Simulation summary

| formula | symmetry | functional | remark | result |
|---|---|---|---|---|
| Sr$_{2}$Au$_{5}$Cd$_{12}$ | R$\bar{3}$m | r2SCAN meta-GGA | - | unit cell volume (hexagonal axes, Z = 3) 1261 Å³; volume per atom 22.12 Å³ |
| Nb$_{5}$Ga$_{3}$ | I4/mcm | optB88-vdW | - | cell volume V (Z = 4) 543.4 Å³ |
| NaLa$_{2}$TlTe$_{4}$ | P2/m | AM05 | - | unit cell volume (Z = 1) 286.3 Å³; volume per atom 35.79 Å³ |
| Ru$_{3}$Pt$_{5}$Al$_{8}$ | Pm$\bar{3}$m | DFT-LDA | - | unit-cell volume 214.7 Å³; number of atoms in the cell 16 |
| Sc$_{2}$SnP | R$\bar{3}$m | DFT (PBEsol) | - | unit-cell volume (hexagonal axes, Z = 3) 251.7 Å³ |
| HfNb$_{4}$C$_{2}$N$_{3}$ | R3m | DFT (PBEsol) | - | conventional cell volume (hexagonal axes) 327.4 Å³; number of atoms in the cell 30 |
| KBa$_{3}$Hf$_{2}$NbO$_{10}$ | Amm2 | r2SCAN meta-GGA | - | cell volume (68 atoms) 1035 Å³ |
| Zr2SbP | P63/mmc | r2SCAN meta-GGA | - | unit cell volume (8 atoms) 170.4 Å³ |
| M'-yttrium tantalate | - | optB86b-vdW | - | conventional cell volume 147.4 Å³; number of atoms in the cell 12; volume per atom 12.28 Å³ |
| LuCuCoAs$_{2}$ | F222 | SevenNet-l3i5 (machine-learned potential) | - | unit cell volume (20 atoms) 325.3 Å³ |
| Ti4Ru2Fe4Ir2ZnGa3 | Fmm2 | DFT (PBEsol) | - | unit cell volume (Z = 4) 829.5 Å³ |
| Ti$_{5}$Co$_{4}$Al | P4/mmm | EAM (force field) | doubtful: it relaxed to a cell whose proportions differ from the given one's by over 8% | cell volume (Z = 1) 148.1 Å³ |
| Pt2AgB | Cmmm | HSE12s | - | unit cell volume (Z = 2) 117.2 Å³ |
| Ge3SiO8 | P3221 | r2SCAN meta-GGA | - | volume of the conventional unit cell 479.5 Å³; number of formula units Z 3; volume per atom 13.32 Å³ |
| NaMnAs | P4/nmm | DFT (PBEsol) | - | unit cell volume (Z = 2) 114.1 Å³ |
| VOsPt2 | P4/mmm | r2SCAN meta-GGA | - | unit cell volume (Z = 1) 57.24 Å³ |
| TiSn$_{3}$C$_{4}$ | R3m | r2SCAN meta-GGA | - | conventional cell volume (hexagonal axes, Z = 3) 368.2 Å³ |
| rock-salt scandium monosulfide | Fm$\bar{3}$m | r²SCAN+rVV10 | - | unit cell volume 140.0 Å³; number of formula units Z 4 |
| Na$_{3}$TaBr$_{2}$F$_{6}$ | P$\bar{1}$ | r²SCAN+rVV10 | - | volume of the unit cell (48 atoms) 914.4 Å³; volume per atom 19.05 Å³ |
| Ga5P3As2 | R3m | GFN1-xTB (tight binding) | - | unit cell volume (hexagonal axes, 30 atoms) 691.0 Å³; volume per atom 23.03 Å³ |
| ZrZn$_{2}$Ga | P4/mmm | revPBE | - | unit-cell volume 68.35 Å³; number of formula units Z 1 |
| Mg$_{2}$Sc$_{6}$N | Fm$\bar{3}$m | MS1 | - | unit cell volume (36 atoms) 773.1 Å³ |
| Ca$_{2}$PdCuP$_{2}$ | P$\bar{6}$m2 | OFR2 | - | unit cell volume (6 atoms) 113.1 Å³; volume per atom 18.86 Å³ |
| FeZr$_{6}$Br$_{14}$ | Cmce | r²SCAN+rVV10 | - | volume of the conventional unit cell (Z = 4) 2464 Å³; volume per atom 29.33 Å³ |